Computed values

Crystal & Space group & Case & Functional & Remark & Result \\
\hline
Ca2SiTeO7 & Imma & start: r²SCAN, carriers: holes & G0W0@r2SCAN, with spin-orbit coupling where it matters, averaged at 300 K, over all directions & - & G₀W₀ mean hole effective mass mh* 1.89 m_0 \\
mullite-type Bi2Ga4O9 & - & (001) slab & r2SCAN meta-GGA & - & surface energy γ 0.80 J m-2 \\
Ba2Bi2O5 & Ima2 & lattice fixed to that of Ba2In2O5 & DFT (PBEsol) & - & mean density of states in a window of roughly ±0.4 eV centred on EF 0.144 states/eV per atom \\
CaLa2PdO6 & P21/c & at 600 kelvin & r2SCAN meta-GGA & - & third-order anharmonic force in classically sampled thermal configurations as a percent of the harmonic force 21; four-phonon scattering as a percentage of all scattering of heat-carrying phonons 17; coherence contribution to lattice thermal conductivity in percent 29 \\
LaNiRhGaSn & P4/nmm & - & r2SCAN meta-GGA & - & average partial charge on lanthanum by Bader partitioning 1.55 e; average partial charge on nickel by Bader partitioning -0.72 e; average partial charge on rhodium by Bader partitioning -0.78 e; average partial charge on gallium by Bader partitioning -0.13 e; average partial charge on tin by Bader partitioning 0.08 e \\
MnPd5Zn2 & I4/mmm & - & r2SCAN meta-GGA & - & electric field gradient Vzz at Mn -0.03 ×10²¹ V/m²; electric field gradient Vzz at Zn -0.98 ×10²¹ V/m²; Zn-site field-gradient asymmetry parameter 0.00; magnitude of the Zn quadrupole coupling constant 2.89 MHz; highest pure quadrupole resonance frequency of zinc 0.867 MHz \\
TbAu3In2 & P63/mmc & - & r2SCAN meta-GGA & - & mean interband contribution to Im ε between 800 and 2500 nm 49.0; mean absorption cross section per unit volume of a small sphere in water at wavelengths from 700 to 1350 nm 2.7 μm² per μm³; mean absorption cross section per unit volume of a small sphere in water at wavelengths from 400 to 700 nm 12.4 μm² per μm³ \\
WHfTaC3 & Imm2 & - & r2SCAN+SOC & - & mean density of states in a window of roughly ±0.2 eV centred on EF 0.326 states/eV per atom \\
Al4Si3O12 & I-42d & (116) slab & r2SCAN meta-GGA & - & surface energy γ 1.67 J m-2 \\
La3Ir4Zn7 & C2/m & - & r2SCAN meta-GGA & - & bandwidth of hyperbolic dispersion 0.00 eV; average interband contribution to Im(ε) in the 800–2500 nm range 45 \\
KGaH4 & Pnma & - & r2SCAN meta-GGA & - & calculated energy gap 5.56 eV \\
monoclinic ZrO2 & P21/c & La on Zr's site next to N on O's site & HSE06 hybrid DFT & the host may rearrange around La_Zr–N_O(+6); La_Zr–N_O(+6) may not be converged & total magnetisation (charge state +6) 0 μB \\
HfZrO4 & Pc & Mg_Hf-Si_Hf pair, ordered alloy & r2SCAN meta-GGA & some electrons of Mg_Hf–Si_Hf(-4) may be the host's own; Mg_Hf–Si_Hf(-4) may not be converged & metastable (3−/4−) transition level above the valence band 4.51 eV \\
V2WO8 & Cm & hole carriers & r2SCAN with spin–orbit coupling & - & thermopower at 300 K for a doping level of 1e+18 cm⁻³ 654 μV/K; thermopower at 300 K for a doping level of 1e+19 cm⁻³ 456 μV/K; thermopower at 300 K for a doping level of 1e+20 cm⁻³ 261 μV/K; thermopower at 300 K for a doping level of 1e+21 cm⁻³ 98 μV/K \\
FeAu8 & I4/mmm & - & r2SCAN meta-GGA & - & plasma frequency 4.61 eV; root mean square (RMS) electron velocity on the Fermi surface 5.98 ×10⁵ m/s; λ × ρ0 15.2 ×10⁻¹⁶ Ω m²; minimum plasma frequency 4.45 eV; maximum Drude plasma frequency 4.92 eV; ρλ along the most favorable axis 13.1 ×10⁻¹⁶ Ω m² \\
CsSi & P-43n & - & r2SCAN meta-GGA & - & average QTAIM atomic volume of Cs 42.1 Å³; average QTAIM atomic volume of Si 36.6 Å³ \\
TlCr2Te4 & R-3m & - & r2SCAN+rVV10 & - & V/N 27.1 Å³ per atom \\
BeHg4Se5 & I-4 & +2% biaxial strain in the (001) plane & vdW-DF2 & - & lowest optical phonon frequency at Γ (imaginary shown as negative) 16.09 cm^-1 \\
Ni8Ir & I4/mmm & - & r2SCAN meta-GGA & - & root mean square atomic displacement (Ni, ∥ c, 298 K) 0.065 Å; 298 K rms displacement ⟨u_⊥c²⟩^(1/2) of nickel atoms 0.065 Å; root mean square atomic displacement (Ir, ∥ c, 298 K) 0.055 Å; 298 K rms displacement ⟨u_⊥c²⟩^(1/2) of iridium atoms 0.057 Å \\
Li2CdSnS4 & I-42m & +3% biaxial strain in the (001) plane, other dimensions held & r2SCAN+D3(BJ) & - & average high-frequency dielectric constant 4.644; direction-averaged n(0) 2.155; refractive index difference ne − no -0.120 \\
MgMn2O8 & P-3m1 & - & optB86b-vdW+U & - & average electron effective mass 3.13 m_0 \\
SrBiSb & P21/m & - & r2SCAN+rVV10 & - & bandwidth of hyperbolic dispersion 0.00 eV; average interband contribution to Im(ε) in the 800–2500 nm range 32 \\
CaCoAsO4F & C2/c & point defect V_Ca^{0}, 32-site supercell, all Δμ = 0 relative to the elemental phases & r2SCAN meta-GGA & - & energy of formation 7.85 eV \\
Pr3WO6(BO3) & P63 & - & r2SCAN meta-GGA & - & optical permittivity ε_opt 4.15; ionic dielectric constant 10.4; refractive index 2.04; birefringence Δn 0.017; normal-incidence reflectivity from ε∞ 0.117; electronic dipole polarizability 22.7 Å³ per formula unit \\